Crystal & Symmetry & Functional & Result \\
\hline
WVS2Se2 & P-6m2, hexagonal & PBE+D3(BJ) & unit cell volume (Z = 1) 108.6 Å³; volume per atom 18.10 Å³ \\
CaYPtZn & F-43m & PBEsol & volume of the conventional unit cell (Z = 4) 335.8 Å³ \\
PbLa$_2$Ge$_2$ & P4/mbm & PET-MAD-S 1.6 (machine-learned potential) & volume of the unit cell 270.4 Å³; number of formula units Z 2 \\
aluminium (Al) & P6/mmm & LDA & unit-cell volume (1 atom) 17.94 Å³ \\
MgBeGe$_2$As$_4$ & I$\bar{4}$2m & HSE06 & unit cell volume 351.5 Å³; number of formula units Z 2 \\
Ni$_3$TaSi$_2$ & C2/m & HSE06 & cell volume (36 atoms) 440.6 Å³ \\
ordered Cs$_{0.5}$Rb$_{0.5}$YbBi & P4mm & r²SCAN+rVV10 & unit cell volume (6 atoms) 255.1 Å³ \\
Bi$_3$AuCo & P2$_1$/m & HISS & unit cell volume 242.2 Å³; number of atoms in the cell 10 \\
β-Sr2SiO4 & P21/c & HSE06 & unit cell volume (Z = 4) 393.4 Å³; volume per atom 14.05 Å³ \\
Au$_2$Ho & I4/mmm & PBE & conventional cell volume (Z = 2) 125.8 Å³ \\
Al$_7$Mg & P$\bar{6}$m2 & EAM (force field) & unit cell volume 139.7 Å³; number of atoms in the cell 8 \\
Ti2NiPtAl10 & I4/mmm & HSE06 & unit cell volume (Z = 2) 441.3 Å³ \\